Computed values

Co3CuAl4 (P2/m)
functional: mBEEF
heat of formation: -0.46 eV/atom

C11H14BCoF4 (Cc, #9)
functional: r2SCAN+rVV10 shifted to the HSE06 gap
E_onset (direct absorption, α = 1/μm): 4.15 eV
computed optical absorption onset relative to E_g: 0.09 eV
E_onset (direct absorption, α = 10/μm): 4.40 eV
direct absorption coefficient at 589 nm: 0.00 per μm
theoretical maximum power conversion efficiency of a 0.5 μm thick solar cell from direct absorption: 0.0 %

α-B (R-3m), +0.75% uniaxial strain along [11-20]
functional: DFT-PBEsol
strain energy: 0.507 meV/atom
uniaxial stress (+ tensile, − compressive): 3.127 GPa

Ba2ZnPuS5 (Cmc2_1, #36)
functional: DFT-HSE06
computed direct gap E_g^dir: 1.65 eV

litidionite (KNaCuSi4O10)
functional: DFT-r2SCAN
electron effective mass m_e* at 3° from a: 6.0 mₑ
electron mass 13° off the ab-plane normal: 27 mₑ

SrSiF (R-3m)
functional: DFT-r2SCAN
heat of formation: -2.28 eV/atom

RbNaCo2Cl6 (C2/c)
functional: r2SCAN+U+rVV10
hull distance: 76 meV/atom
mass per unit volume: 2.92 g cm⁻³

La3MgO (Pmmm)
functional: r2SCAN+rVV10
heat of formation: -1.24 eV/atom